DFT results

When PtAl4Ge (P4/mmm) is calculated with DFT (PBEsol), the unit-cell volume (6 atoms) is 106.4 Å³ and the volume per atom is 17.74 Å³. When Ca3Ta2O8 (R-3m) is calculated with MACE-MPA-0 (machine-learned potential), the unit cell volume (hexagonal axes, Z = 3) is 588.1 Å³ and the volume per atom is 15.08 Å³. When calcite-type gallium orthoborate is calculated with SevenNet-l3i5 (machine-learned potential), the cell volume (hexagonal axes, 30 atoms) is 267.2 Å³. We ran DFT (PBEsol) on V₃CuAg (Cmcm) and found that its cell volume is 268.8 Å³, its number of atoms in the cell is 20 and its volume per atom is 13.44 Å³. When tetragonal NiZn is calculated with DFT (PBEsol), the unit-cell volume is 22.99 Å³ and the number of atoms in the cell is 2. When Na2Li2RhO4 (C2/m) is calculated with r2SCAN meta-GGA, the unit cell volume is 198.0 Å³ and the number of formula units Z is 2. We ran DFT (PBEsol) on MgCd₂S₃ (I-4m2) and found that its volume of the unit cell is 288.1 Å³ and its number of atoms in the cell is 12. We ran PET-OMat-S (machine-learned potential) on NbRu₂Pt (P4/mmm) and found that its volume of the conventional unit cell (Z = 1) is 60.34 Å³. We ran r2SCAN meta-GGA on CaLaMgTaO₆ (P2₁) and found that its unit cell volume (20 atoms) is 246.8 Å³ and its volume per atom is 12.34 Å³. When Be₂Zn₃Se₃Te₂ (R3m) is calculated with DFT (PBEsol), the unit cell volume (hexagonal axes, Z = 3) is 667.9 Å³. When La2ScLuO6 (P4/mmm) is calculated with MACE-MPA-0 (machine-learned potential), the unit cell volume is 143.0 Å³, the number of atoms in the cell is 10 and the volume per atom is 14.30 Å³. We ran PET-OMat-S (machine-learned potential) on Ga₃Al₂PSbAs₃ (Cm) and found that its volume of the conventional unit cell is 486.2 Å³ and its number of formula units Z is 2.